Computed values

| crystal | space group | system | functional | remark | result |
|---|---|---|---|---|---|
| alpha-gallium oxyhydroxide | - | 300 K | DFT (r2SCAN) | - | median phonon group velocity (heat-carrying modes, κ$_{max}$ direction) 2.9 km s⁻¹; median relaxation time τ of the heat carriers in the direction of maximum thermal conductivity 5.3 ps |
| Tl$_{3}$CrSe$_{3}$ | #11 | - | r2SCAN+rVV10 | - | average volume per atom 26.5 Å³ per atom |
| NpPd$_{5}$Al$_{2}$ | #139 | - | DFT (r2SCAN) | - | distance between the nearest palladium and aluminum atoms 2.56 Å; distance between the nearest neptunium and palladium atoms 2.94 Å |
| Nb$_{3}$V$_{2}$Te$_{4}$ | #12 | - | DFT (r2SCAN) | - | K$_{0}$ 55 GPa |
| Ti$_{4}$Pd$_{5}$ | #193 | - | DFT (r2SCAN) | - | mean Bader charge on titanium atoms 1.36 e; mean Bader charge on palladium atoms -1.08 e |
| K2NaPdF6 | I4/mmm | - | r2SCAN shifted to the HSE06 gap | - | direct optical absorption onset E$_{onset}$ at 1 μm⁻¹ 3.31 eV; calculated absorption edge offset above E$_{g}$ 0.61 eV; direct optical absorption onset E$_{onset}$ at 10 μm⁻¹ 3.54 eV; direct contribution to the absorption coefficient at 589 nm 0.00 per μm; ideal PCE at 0.5 μm absorber thickness (direct transitions only) 2.0 % |
| EuAg$_{2}$SnS$_{4}$ | #23 | - | DFT (r2SCAN) | - | occupied Sn 5s band center relative to the valence band maximum -9.97 eV; 5p orbital population per Sn atom (occupied states) 2.0; 3p orbital population per S atom (occupied states) 4.8; occupied S 3p band center relative to the valence band maximum -4.11 eV |
| Mg3In2Ga | Cmmm | - | DFT (r2SCAN) | - | formation enthalpy -0.12 eV per atom |
| amorphous SnO$_{2}$-ZrO$_{2}$-MgO-Ga$_{2}$O$_{3}$ (28.6 mol% ZrO$_{2}$, 22 mol% MgO and 9.9 mol% Ga$_{2}$O$_{3}$, balance SnO$_{2}$) | - | - | DFT (r2SCAN) | a learned potential made the glass | static dielectric constant 14.839 |
| HgCdS$_{2}$ | #160 | 300 K | r2SCAN+rVV10 | - | phonon thermal conductivity (κ$_{ph}$) 1.2 W m⁻¹ K⁻¹; κ$_{L}$ (isotopically pure) 1.3 W m⁻¹ K⁻¹; lattice thermal conductivity at a crystallite size of 100 nm 1.1 W m⁻¹ K⁻¹; lattice thermal diffusivity (D$_{lat}$) 0.82 mm²/s; volumetric heat capacity at constant volume 1.53 MJ/(m³ K); specific-heat-weighted anharmonic phonon linewidth in percent of frequency 5.7 |
| GaAl2P2Sb | Imm2 | on the lattice of GaAl2P2As | DFT (LDA) | - | calculated direct band gap 0.682 eV |
| La$_{2}$Pd$_{4}$Sn$_{3}$ | #64 | - | DFT (r2SCAN) | - | product of resistivity and electron mean free path along the least favourable axis 37.3 ×10⁻¹⁶ Ω m² |
| tribarium tungstate | #148 | (01$\bar{1}$2) face, Ba termination above BaO$_{2}$, from the bulk band edges | DFT (r2SCAN) | - | surface ionization energy 3.99 eV |
| CuAu$_{2}$F$_{8}$ | #14 | - | DFT (r2SCAN) | - | B/G ratio 2.02; speed of sound (longitudinal) 2.72 km s⁻¹; transverse sound velocity 1.49 km s⁻¹; mean sound velocity v$_{m}$ 1.66 km s⁻¹; Debye temperature (Θ$_{D}$) 206 K; glass limit of κ$_{lat}$ 0.55 W m⁻¹ K⁻¹ |
| Cs$_{3}$AgAuCl$_{2}$Br$_{3}$ | #107 | - | MACE-MPA-0 (machine-learned potential) | doubtful: the cell and its end members may not have kept one structure | alloy formation enthalpy from the I4/mmm parent compounds Cs$_{3}$Ag$_{2}$Cl$_{2}$Br$_{3}$ and Cs$_{3}$Au$_{2}$Cl$_{2}$Br$_{3}$ -2.096 meV per atom |
| NaTa$_{3}$O$_{8}$ | #72 | C$_{\mathrm{O}}$ defect, 16k site at (0.19, 0.36, 0.3), growth conditions most favorable to the defect | r2SCAN with HSE06 band edges | further charges may be stable | energy of formation for net charge +4 with the electron chemical potential at the VBM -7.31 eV; energy of formation for net charge +3 with the electron chemical potential at the VBM -4.33 eV; energy of formation for net charge +2 with the electron chemical potential at the VBM -1.73 eV; energy of formation for net charge +1 with the electron chemical potential at the VBM 1.32 eV; energy of formation for net charge 0 with the electron chemical potential at the VBM 4.16 eV; energy of formation for net charge -1 with the electron chemical potential at the VBM 7.62 eV |
| YAcW$_{2}$N$_{6}$ | #15 | - | DFT (r2SCAN) | - | calculated electronic band gap 2.64 eV |
| BaPdSi$_{3}$ | #107 | - | DFT (r2SCAN) | - | stiffness matrix element C$_{11}$ 138 GPa; stiffness matrix element C$_{12}$ 61.3 GPa; stiffness matrix element C$_{13}$ 53.5 GPa; stiffness matrix element C$_{33}$ 120 GPa; stiffness matrix element C$_{44}$ 59.6 GPa; stiffness matrix element C$_{66}$ 45.2 GPa |
| AgCuGa$_{2}$O$_{4}$ | #187 | - | DFT (r2SCAN) | - | Ag c-axis RMS displacement at 298 K 0.064 Å; Ag RMS displacement ⊥ c at 298 K 0.095 Å; Cu c-axis RMS displacement at 298 K 0.060 Å; Cu RMS displacement ⊥ c at 298 K 0.114 Å; Ga c-axis RMS displacement at 298 K 0.072 Å; Ga RMS displacement ⊥ c at 298 K 0.061 Å |
| YNi$_{2}$ | #191 | - | DFT (r2SCAN) | - | Y 4d projected DOS at the Fermi level (states/eV per Y atom) 0.33; Ni 3d projected DOS at the Fermi level (states/eV per Ni atom) 0.23 |
| Pb$_{6}$Cd$_{2}$SeTe$_{7}$ | #6 | neutral Te$_{\mathrm{Pb}}$ defect (site 5 of 6), supercell of 32 atoms | DFT (r2SCAN) | - | mean outward relaxation of the nearest neighbours around the defect 0.004 Å; max. displacement of host atoms 0.698 Å |
| LiNi$_{2}$P$_{2}$ | #139 | +1.5% (001) biaxial strain | hybrid DFT (HSE06) | - | lowest optical phonon frequency at Γ (imaginary shown as negative) 149.2 cm⁻¹ |
| AgCuPO$_{4}$ | #12 | - | r2SCAN+rVV10 | - | largest atomic magnetic moment 0.68 μB; saturation magnetic polarisation J$_{s}$ 0.00 T; magnetic energy difference ΔE = E$_{other}$ − E$_{FM}$ (lowest-energy other order) -9.1 meV per magnetic atom |
| CmAt$_{2}$ | #160 | - | r2SCAN+rVV10 | - | average volume per atom 39.5 Å³ per atom |